formula & space group & functional & result \\
\hline
C7Th2 & P-3m1 & r²SCAN & unit cell volume 117.2 Å³; number of formula units Z 1; volume per atom 13.02 Å³ \\
AuIn2Pd2Zn & Cm & r²SCAN & unit cell volume 206.4 Å³; number of atoms in the cell 12 \\
Al2O6Sr3 & P21/c & HSE06 & unit cell volume (66 atoms) 1008 Å³ \\
Mn2SiV & Fm-3m & r²SCAN & unit cell volume (16 atoms) 178.4 Å³ \\
C3Sn & R3m & PBE & unit cell volume (hexagonal axes, Z = 3) 133.1 Å³; volume per atom 11.09 Å³ \\
Au2FePt3 & C2/m & SevenNet-l3i5 (machine-learned potential) & unit cell volume (12 atoms) 188.6 Å³ \\
AgLaO & P4/nmm & HISS & unit cell volume (Z = 2) 130.8 Å³ \\
BiCrO3 & C2 & PBE+U & unit cell volume (40 atoms) 624.0 Å³ \\
BaSrTe4Ti & P21/m & HSE06 & unit cell volume 521.6 Å³; number of formula units Z 2 \\
Cs2Sb & Pnma & vdW-DF2 & unit cell volume (Z = 8) 1292 Å³ \\
La6InAgZn4 & I4/mmm & r²SCAN+SOC & unit cell volume (24 atoms) 658.8 Å³ \\
corundum-type Ga2O3 & - & vdW-DF3-opt2 & unit cell volume (hexagonal axes, 30 atoms) 294.6 Å³ \\
ordered Ba0.5Sr1.5GeAs2 & P21 & PBEsol & unit cell volume (20 atoms) 555.7 Å³ \\
Al2LaO6Y & I-42m & revTPSS & unit cell volume 210.9 Å³; number of atoms in the cell 20; volume per atom 10.55 Å³ \\
IrLi & P-6m2 & r²SCAN & unit cell volume 26.58 Å³; number of formula units Z 1 \\
Mo3W & R-3m & MACE-MPA-0 (machine-learned potential) & unit cell volume (hexagonal axes) 189.1 Å³; number of formula units Z 3 \\